Calculations on Mg2GeSe4 [Pnma] with r2SCAN yield a ρ of 4.33 g/cc, a decomposition energy (negative if stable) of -14 meV atom⁻¹ and a cohesive energy of 3.48 eV atom⁻¹.

Calculations on Ge4 La1 Y2 [Immm] with r2SCAN yield a ρ of 6.21 g/cc, a decomposition energy (negative if stable) of 24 meV atom⁻¹ and a D(EF) of 0.40 per eV per atom.

With r2SCAN+rVV10, we obtain for amorphous Si62Ca38 oxynitride with 22% N (remark: a learned potential made the glass) a mass density of 2.76 g/cc.

Calculations on Ga3 La3 Th4 [P4/mbm] with r2SCAN yield a ρ of 8.61 g/cc, a decomposition energy (negative if stable) of 117 meV atom⁻¹, a cohesive energy of 4.71 eV atom⁻¹ and a D(EF) of 1.13 per eV per atom.

With r2SCAN+rVV10, we obtain for Ga1 Ge1 Nb1 [Fdd2] a ρ of 8.07 g/cc, a decomposition energy (negative if stable) of 29 meV atom⁻¹, a cohesive energy of 4.99 eV atom⁻¹ and a D(EF) of 0.30 per eV per atom.

Calculations on Bi2 Na5 Nd3 O10 [P-1] with r2SCAN+rVV10 yield a ρ of 6.18 g/cc and a decomposition energy (negative if stable) of 19 meV atom⁻¹.

Calculations on Fr2Rb3KH6 [Cm] with r2SCAN yield a ρ of 3.612 g/cc, a mean nearest-neighbour (NN) spacing of 3.003 Å, a length of lattice vector a of 22.56 Å, a cell length b of 4.316 Å, a lattice parameter c of 7.481 Å and a ∠(a, c) of the conventional cell of 109.3 °.

Calculations on a-Si23.9Al11.3O64.8 with a learned potential yield a mass density of 2.340 g/cc, a number density of 70.006 atoms/nm³ and a ⟨CN_cation⟩ of 4.045.

Calculations on Y2Mn2O3Se2 [I4/mmm] with r2SCAN yield a ρ of 5.50 g/cc, a decomposition energy (negative if stable) of 82 meV atom⁻¹ and a cohesive energy of 5.63 eV atom⁻¹.

Calculations on Ag2 Li1 Sb1 Se4 [I-42m] with PBEsol yield a ρ of 5.193 g/cc, a mean nearest-neighbour (NN) spacing of 2.558 Å, a length of lattice vector a of 6.001 Å, a lattice parameter c of 11.73 Å and a ⟨dNN⟩ (Se site, 4-fold coordination) of 2.579 Å.

Calculations on Sb1 Ti6 Zn1 [Pm-3] with PBEsol yield a ρ of 6.01 g/cc, a decomposition energy (negative if stable) of 21 meV atom⁻¹ and a D(EF) of 1.45 per eV per atom.

Calculations on Nb3Co3C [Fd-3m] with r2SCAN yield a ρ of 8.44 g/cc.

Calculations on TiCo2Pt [P4/mmm] with r2SCAN yield a ρ of 11.6 g/cc.

With r2SCAN+rVV10, we obtain for a-Zn22Sn18.7O59.3 (remark: a learned potential made the glass) a mass density of 6.243 g/cc, an elastic modulus of 114.874 GPa, a ⟨CN_cation⟩ of 5.163, an average bond length of 2.045 Å and a ΔE_form of -1.675 eV atom⁻¹.

Calculations on Ba2Sr2As2O [I4/mmm] with r2SCAN yield a ρ of 4.92 g/cc, a decomposition energy (negative if stable) of -59 meV atom⁻¹ and a cohesive energy of 4.20 eV atom⁻¹.

Calculations on O8 Pb1 Sr6 [Fm-3m] with r2SCAN yield a ρ of 5.38 g/cc, a decomposition energy (negative if stable) of 18 meV atom⁻¹ and a cohesive energy of 5.05 eV atom⁻¹.

With r2SCAN+D3(BJ), we obtain for As4 Ti1 [Cmmm] a ρ of 5.939 g/cc, a mean nearest-neighbour (NN) spacing of 2.508 Å, a length of lattice vector a of 5.403 Å, a cell length b of 10.84 Å, a lattice parameter c of 3.319 Å and a ⟨dNN⟩ (As site, 2-fold coordination) of 2.486 Å.

With r2SCAN, we obtain for HfTa2MoO6 [R3] a ρ of 10.39 g/cc, a mean nearest-neighbour (NN) spacing of 2.087 Å, a lattice parameter c of 16.12 Å and a ⟨dNN⟩ (Ta site, 6-fold coordination) of 2.119 Å.

Calculations on Be3 N1 [P-3m1] with r2SCAN yield a ρ of 2.00 g/cc, a cohesive energy of 4.32 eV atom⁻¹ and a D(EF) of 0.166 per eV per atom.

Calculations on In1 La1 Pd2 [R-3m] with r2SCAN yield a ρ of 8.664 g/cc, a mean nearest-neighbour (NN) spacing of 2.832 Å, a length of lattice vector a of 4.673 Å, a lattice parameter c of 14.18 Å and a ⟨dNN⟩ (In site, 6-fold coordination) of 2.774 Å.

Calculations on As2 Cu1 Er1 [P4/nmm] with r2SCAN yield a ρ of 8.66 g/cc.

With r2SCAN+rVV10, we obtain for a-Bi20La20O60 (remark: a learned potential made the glass) a mass density of 7.16 g/cc.

Calculations on Hg1 Mg1 S4 Zn2 [I-4] with r2SCAN yield a ρ of 4.61 g/cc, a decomposition energy (negative if stable) of 24 meV atom⁻¹ and a cohesive energy of 3.06 eV atom⁻¹.

With r2SCAN, we obtain for YInS2 [R-3m] a ρ of 4.318 g/cc, a mean nearest-neighbour (NN) spacing of 2.865 Å, a length of lattice vector a of 3.984 Å, a lattice parameter c of 22.48 Å and a ⟨dNN⟩ (S site, 6-fold coordination) of 2.980 Å.

Calculations on O5 Sc2 Sn1 [Cmc2_1] with r2SCAN yield a ρ of 4.50 g/cc, a decomposition energy (negative if stable) of 44 meV atom⁻¹ and a cohesive energy of 6.23 eV atom⁻¹.

Calculations on Co1 Fe2 Pd1 [P-6m2] with PBEsol yield a ρ of 9.489 g/cc, a mean nearest-neighbour (NN) spacing of 2.494 Å, a length of lattice vector a of 2.613 Å, a lattice parameter c of 8.198 Å and a ⟨dNN⟩ (Pd site, 12-fold coordination) of 2.626 Å.

Calculations on Mn3 Ni2 O8 [C2/m] with r2SCAN+U yield a ρ of 5.26 g/cc and a decomposition energy (negative if stable) of 29 meV atom⁻¹.

With r2SCAN+rVV10, we obtain for a-Hf30.2Y3.7O66 (remark: a learned potential made the glass) a mass density of 9.20 g/cc.

Calculations on Ge1 Mg3 S8 Zn3 [C2/m] with r2SCAN yield a ρ of 3.707 g/cc, a mean nearest-neighbour (NN) spacing of 2.489 Å, a length of lattice vector a of 10.21 Å, a cell length b of 10.24 Å, a lattice parameter c of 7.204 Å and a ∠(a, c) of the conventional cell of 134.6 °.

With r2SCAN+rVV10, we obtain for paratellurite (tellurium(IV) oxide) a ρ of 6.06 g/cc and a cohesive energy of 3.85 eV atom⁻¹. Experiment gives TeO2 (P41212) a density of 6 g/cm³ (paratellurite, 293 K) and a cohesive energy of 3.495 eV per atom.

Calculations on bismuth niobium tantalum titanium oxide glass (Nb/(Bi+Nb+Ta+Ti) = 0.14, Ta/(Bi+Nb+Ta+Ti) = 0.09, Ti/(Bi+Nb+Ta+Ti) = 0.07) with r2SCAN+rVV10 (remark: a learned potential made the glass) yield a mass density of 7.76 g/cc.

Calculations on Al1 Cu6 Zn2 [P-3m1] with r2SCAN yield a ρ of 8.19 g/cc, a decomposition energy (negative if stable) of 14 meV atom⁻¹, a cohesive energy of 3.45 eV atom⁻¹ and a D(EF) of 0.26 per eV per atom.